Computed values

With PBE+D4, we obtain for HgCdS2 in P3m1, No. 156 a unit cell volume of 102.4 Å³ and a number of formula units Z of 1.
Calculations on TaNb5N6 in P-6m2, No. 187 with r2SCAN+SOC yield a conventional cell volume (12 atoms) of 127.7 Å³ and a volume per atom of 10.64 Å³.
With r2SCAN, we obtain for MgLaNiAl in Cmc2_1, No. 36 a volume of the conventional unit cell of 325.9 Å³ and a number of atoms in the cell of 16.
With r2SCAN, we obtain for Ti2Ge in P6_3/mmc, No. 194 a unit cell volume (Z = 2) of 93.45 Å³.
Calculations on BaSrTi2O6 in Imm2, No. 44 with rigid-ion Morse (force field) (remark: doubtful) yield a cell volume V of 249.2 Å³, a number of atoms in the cell of 20 and a volume per atom of 12.46 Å³.
With r2SCAN, we obtain for FeNi2Zn in P4/mmm, No. 123 a volume of the conventional unit cell of 46.12 Å³ and a number of atoms in the cell of 4.
With r2SCAN, we obtain for CaCdGe2N4 in I-4, No. 82 a volume of the unit cell of 213.0 Å³ and a number of formula units Z of 2.
Calculations on Ca16Sn15PO48 in P-1, No. 2 with r2SCANh yield a volume of the conventional unit cell of 972.8 Å³ and a number of atoms in the cell of 80.